Cl2Ge2H3I (space group P1, triclinic)
functional: rev-vdW-DF2
volume: 23 Å³ per atom

GeLi5N3 (space group C222_1, orthorhombic)
functional: r²SCAN+rVV10
magnetic moment: 0.0 μB per atom